Calculated properties

Formula; Symmetry; System; Theory; Remark; Result
monoclinic Zr4BTe4; C2/m; -; DFT (r2SCAN); -; "real part of the dielectric function at 633 nm 12; absorptive part ε2 of the complex permittivity for 633 nm light 13"
orthorhombic indium protactinium selenide InPaSe3; Cmcm; -; r²SCAN+rVV10 shifted to the HSE06 gap; -; "static refractive index n(0) 3.00; electronic contribution to the dielectric constant 8.98; index of refraction n for 589 nm light 3.94; optical anisotropy Δn in the long-wavelength limit 0.171; 589 nm birefringence 0.266; absorption threshold for vertical transitions at α = 1 μm⁻¹ 1.85 eV"
tetragonal HfFe2Pd9 intermetallic; P4/mmm; -; DFT (r2SCAN); -; local magnetic moment on Fe 3.63 μ_B
monoclinic La2IrGa intermetallic; P2_1/m; (10-1) surface; r²SCAN+rVV10; -; specific surface energy 0.8 J/m²
monoclinic palladium(II) selenate; C2/c; -; r²SCAN + SOC; "The undoped crystal's own electrons and holes change the coefficient by 10 μV/K or more up to 10¹⁸ per cm³ at 900 K, and the second set's often at heavier doping and lower temperature too. Those values hang on the gap, and on giving electrons and holes the same relaxation time. r2SCAN usually makes a gap too narrow. HSE06 gives these bands a gap of 3.26 eV; The holes are so heavy that they may hop rather than move in bands, which the calculation assumes"; intrinsic Seebeck coefficient at 900 K with DOS scattering -346 uV/K
orthorhombic indium(II) sulfide; Fmm2; -; PBEsol+D3(BJ); -; wavenumber of the lowest-lying optical phonon at the Brillouin zone centre (negative if imaginary) 37.76 cm⁻¹
tetragonal Ta2W intermetallic; I4/mmm; (001) surface, 9.8 Å film; hybrid DFT (HSE06); -; work function φ 4.0 eV
La2ScZn3Ga4; P-4m2; -; DFT (r2SCAN); metallic, and in good metals electrons carry most of the heat; "bulk modulus divided by modulus of rigidity 1.73; vl 4.54 km/s; shear wave velocity 2.60 km/s; vm 2.88 km/s; θ_Debye 313 K; κ_min 0.72 W/mK"
trigonal scandium gold tin germanide Sc3Au3SnGe2; P3m1; -; SCAN; -; volume 21 Å^3/atom
tetragonal MnPd4Cu3 intermetallic; P4/mmm; -; mBEEF; -; "density of states within about 0.4 eV of the Fermi energy 0.395 states/eV per atom; spin polarization near the Fermi level 1.21 %; largest on-site spin moment 4.182 μ_B"
half-Heusler YNiSb; -; (100) surface, terminated by a half-occupied layer of Ni, with YSb beneath; DFT (r2SCAN); -; work function φ 3.4 eV
CaNb2F12; C2; holes; HSE06 + SOC; The holes are so heavy that they may hop rather than move in bands, which the calculation assumes; "Seebeck coefficient (1e+18 cm⁻³ doping, 300 K) 834 uV/K; Seebeck coefficient (1e+19 cm⁻³ doping, 300 K) 636 uV/K; Seebeck coefficient (1e+20 cm⁻³ doping, 300 K) 438 uV/K; Seebeck coefficient (1e+21 cm⁻³ doping, 300 K) 244 uV/K"
cubic Tl2TeCl6; Fm-3m; -; r²SCAN+rVV10; -; "bulk modulus divided by modulus of rigidity 2.18; vl 2.72 km/s; shear wave velocity 1.45 km/s; vm 1.62 km/s; θ_Debye 159 K; κ_min 0.34 W/mK"
rhombohedral zinc hexafluorostannate (01-12)/hexagonal zinc oxide (11-20) interface; -; -; r²SCAN+rVV10; -; "W_sep 1.33 J/m²; shortest film–substrate distance 2.02 Å; interfacial dipole energy 2.34 eV"
TiMnP; Pnma; -; DFT (r2SCAN); -; "μ0M 0.61 T; spin polarisation at the Fermi level -54 %"
Li3MnCl6; P21/c; -; r²SCAN+U; -; E_f -1.7 eV atom⁻¹
orthorhombic germanium(IV) oxide; Ama2; at 300 K; DFT (r2SCAN); -; third-order force as a percentage of the second-order force for classical thermal displacements 15
monoclinic La4Au5Zn3 intermetallic; Pm; -; DFT (r2SCAN); -; "Drude plasma frequency 3.02 eV; vF,rms 3.57 ×10⁵ m/s; product of resistivity and mean free path 22.0 ×10⁻¹⁶ Ω m²; minimum plasma energy ħω_p 2.59 eV; plasma frequency along the direction where it is highest 3.35 eV; resistivity scaling figure of merit ρλ for the best axis 19.8 ×10⁻¹⁶ Ω m²"
tetragonal magnesium ruthenium oxide Mg2RuO4; P4_122; -; r²SCAN and PBEsol+U; signs depend on the cell's orientation; piezoelectric constant e14 0.02 C m⁻²
rhombohedral thallium bismuth gold telluride TlBi2AuTe4; R-3m; -; r²SCAN+rVV10; -; theoretical energy gap 0.1 eV
melt-quenched amorphous (SiO2)0.734(La2O3)0.152(Al2O3)0.114; -; -; DFT (r2SCAN); a learned potential made the glass; energy of formation -3.157 eV atom⁻¹
Y2W3Si4; P21/c; -; DFT (r2SCAN); -; "density of states at the Fermi energy including spin-orbit interaction 0.27 per eV per atom; atomization energy per atom with SOC 6.03 eV atom⁻¹"
monoclinic Cs3Gd(PO4)2; P2_1; -; DFT (r2SCAN); -; "energy above the hull (EAH) 0.0 meV/atom; energy of cohesion 5.30 eV atom⁻¹; ρ 4.54 g cm⁻³"
rhombohedral calcium nickel oxide Ca4NiO6; R-3c; (11-20) surface, terminated by 2 Ca, with 2 O beneath, from the bulk band edges; hybrid DFT (HSE06); -; surface ionisation energy 5.1 eV
hexagonal holmium rhodium boride HoRh3B2; P6/mmm; -; DFT (r2SCAN); -; "Drude plasma frequency 4.79 eV; vF,rms 5.65 ×10⁵ m/s; product of resistivity and mean free path 12.9 ×10⁻¹⁶ Ω m²; minimum plasma energy ħω_p 2.92 eV; plasma frequency along the direction where it is highest 7.19 eV; resistivity scaling figure of merit ρλ for the best axis 6.16 ×10⁻¹⁶ Ω m²"
trigonal Ba2InSn6 intermetallic; P-3m1; -; DFT (r2SCAN); -; "average QTAIM atomic volume of Ba 29.0 Å3; average QTAIM atomic volume of In 28.4 Å3; average QTAIM atomic volume of Sn 32.3 Å3"
Ac3MnRe2N8; P-3m1; -; DFT (r2SCAN); -; E_f -1.0 eV atom⁻¹
Ba2ErSbO6; Fm-3m; at 300 K; DFT (r2SCAN); -; "median MFP of heat-carrying phonons 10 nm; median phonon group velocity (heat-carrying modes) 2.8 km/s; median phonon lifetime (heat-carrying modes) 4.8 ps"
monoclinic KBaYSi2O7; P2_1/c; barium on the potassium site (Ba_{K}); r²SCAN with HSE06 band edges; further charges may be stable; "ZPL (h⁺ capture at q = 0) 5.69 eV; reorganization energy for hole capture by the q = 0 defect 0.89 eV; avg. phonon energy (h⁺ capture at q = 0) 50 meV; lower-bound estimate of the Huang–Rhys parameter S for hole trapping in charge state 0 17.9; ΔEb (classical, nonradiative hole capture, q = 0) 6.46 eV; emission peak energy for radiative hole capture in charge state 0 4.80 eV"
triclinic C15H18INO; P-1; -; r²SCAN+rVV10; -; "first-neighbor distance r(C–H) 1.08 Å; first-neighbor distance r(C–O) 1.23 Å; first-neighbor distance r(C–N) 1.37 Å; shortest C–C bond length 1.38 Å; first-neighbor distance r(C–I) 2.10 Å"
monoclinic C5H4CdN2O5; P2_1/c; -; r²SCAN+rVV10; -; average electron effective mass 3.80 m_e
rhombohedral strontium zirconium nitride SrZrN2; R-3m; electrons; r²SCAN + SOC; The undoped crystal's own electrons and holes change the coefficient by 10 μV/K or more up to 10¹⁸ per cm³ at 600 K and up to 10¹⁹ at 900 K, and the second set's often at heavier doping and lower temperature too. Those values hang on the gap, and on giving electrons and holes the same relaxation time. r2SCAN usually makes a gap too narrow. HSE06 gives these bands a gap of 1.15 eV; "Seebeck coefficient (1e+18 cm⁻³ doping, 600 K) -538 uV/K; Seebeck coefficient (1e+19 cm⁻³ doping, 600 K) -356 uV/K; Seebeck coefficient (1e+20 cm⁻³ doping, 600 K) -172 uV/K; Seebeck coefficient (1e+21 cm⁻³ doping, 600 K) -52 uV/K"